## Sr2BiSnO6 in P21/c
DFT (r2SCAN) results
electronic density of states at the Fermi level N(E_F): 0.19 per eV per atom

## Mg4Ir2In5 in P2/m
DFT (r2SCAN) results
electronic density of states at the Fermi level N(E_F): 0.38 per eV per atom

## MnRh2Al3 in P4/mmm
DFT (r2SCAN) results
electronic density of states at the Fermi level N(E_F): 0.24 per eV per atom

## LaAu2Ga in P63/mmc
DFT (r2SCAN) results
electronic density of states at the Fermi level N(E_F): 0.61 per eV per atom

## BaBi4O6Cl2 in I4/mmm
r2SCAN+rVV10 results
electronic density of states at the Fermi level N(E_F): 0.078 per eV per atom

## TiAl (titanium monoaluminide) in I4_1/amd
DFT (r2SCAN) results
electronic density of states at the Fermi level N(E_F): 0.42 per eV per atom

## Li3YBi2 in P-3m1
DFT (r2SCAN) results
electronic density of states at the Fermi level N(E_F): 0.016 per eV per atom

## LaFe2In in Pmma
DFT (r2SCAN) results
electronic density of states at the Fermi level N(E_F): 0.78 per eV per atom

## Th2OsI2 in R-3m
r2SCAN+rVV10 results
electronic density of states at the Fermi level N(E_F): 0.22 per eV per atom

## Sc2Pt3Zn2 in C2/m
DFT (r2SCAN) results
electronic density of states at the Fermi level N(E_F): 0.41 per eV per atom

## PdCuAl2 in P4/mmm
DFT (r2SCAN) results
electronic density of states at the Fermi level N(E_F): 0.20 per eV per atom

## YMg4Pd2 in P4_2/mnm
DFT (r2SCAN) results
electronic density of states at the Fermi level N(E_F): 0.47 per eV per atom

## Mg4PdSn3 in P4/mmm
DFT (r2SCAN) results
electronic density of states at the Fermi level N(E_F): 0.32 per eV per atom

## K3Ce3PuS8 in R-3m
r2SCAN+rVV10 results
electronic density of states at the Fermi level N(E_F): 1.00 per eV per atom

## Hf2Pt2In in P4/mbm
DFT (r2SCAN) results
electronic density of states at the Fermi level N(E_F): 0.40 per eV per atom

## Sr2AgAu in P2_1/m
DFT (r2SCAN) results
electronic density of states at the Fermi level N(E_F): 0.61 per eV per atom

## Mn6FeZnN2 in P4/mmm
DFT (r2SCAN) results
electronic density of states at the Fermi level N(E_F): 0.41 per eV per atom

## CuFe2Se4 in Fd-3m
DFT (r2SCAN) results
electronic density of states at the Fermi level N(E_F): 0.69 per eV per atom

## AlTa3Te6 in Pnma
r2SCAN+rVV10 results
electronic density of states at the Fermi level N(E_F): 0.49 per eV per atom

## TaFeNi14 in P4/mmm
DFT (r2SCAN) results
electronic density of states at the Fermi level N(E_F): 1.14 per eV per atom

## CaZn6Si2 in P4/mmm
DFT (r2SCAN) results
electronic density of states at the Fermi level N(E_F): 0.24 per eV per atom

## alpha2-Au3Zn
DFT (r2SCAN) results
electronic density of states at the Fermi level N(E_F): 0.19 per eV per atom

## IrAuSn2 in P-3m1
DFT (r2SCAN) results
electronic density of states at the Fermi level N(E_F): 0.38 per eV per atom

## Pd14PtZn in P4/mmm
DFT (r2SCAN) results
electronic density of states at the Fermi level N(E_F): 1.19 per eV per atom